MnCoCuGe2 in Pmma was studied in r²SCAN, where its cell volume (Z = 2) equals 135.0 Å³.

Within r²SCAN, ZnMg$_{2}$ in I4/mmm, No. 139 is found to have a cell volume (6 atoms) of 114.9 Å³.

Within r²SCAN, CaWMoO7 (calcium tungsten molybdenum oxide) in P1, No. 1 is found to have a volume of the unit cell (20 atoms) of 264.6 Å³.

HfTe$_{2}$Se in P2$_{1}$/m, No. 11 was studied in BEEF-vdW, where its unit cell volume equals 226.9 Å³, its number of formula units Z equals 2 and its volume per atom equals 28.36 Å³.

Within HSE, Li$_{4}$Au in I4/mmm, No. 139 is found to have a unit cell volume (Z = 2) of 174.2 Å³.

Within GGA-PBEsol, InDySe$_{2}$ in R$\bar{3}$m, No. 166 is found to have a unit-cell volume (hexagonal axes, 12 atoms) of 322.3 Å³ and a volume per atom of 26.86 Å³.

BiScBa$_{2}$O$_{6}$ in R$\bar{3}$, No. 148 was studied in r²SCAN, where its cell volume (hexagonal axes) equals 444.1 Å³ and its number of atoms in the cell equals 30.

Within r²SCAN, AgMnSnS4 (silver manganese tin sulfide) in Imma, No. 74 is found to have a unit cell volume of 587.4 Å³ and a number of atoms in the cell of 28.

Within vdW-DF3-opt1, Sc$_{5}$SbBi$_{4}$ in Immm, No. 71 is found to have a conventional cell volume of 518.4 Å³ and a number of atoms in the cell of 20.

Within PBE+D3(BJ), InLi$_{3}$ in Fm$\bar{3}$m, No. 225 is found to have a unit cell volume of 270.6 Å³ and a number of atoms in the cell of 16.

Within r²SCAN, Ra2PbSbO6 in Fm-3m is found to have a unit cell volume of 640.4 Å³ and a number of atoms in the cell of 40.

CeNaP$_{2}$Se$_{6}$ in P2$_{1}$/c, No. 14 was studied in PBE+D3, where its volume of the unit cell (40 atoms) equals 979.2 Å³.